Calculated properties

MgGa2SiN4 (space group I-42m) | the Bethe-Salpeter equation for an X-ray absorption spectrum (on r2SCAN's bands) | σ_abs at the first N K-edge XAS peak (BSE) 2.76 Mb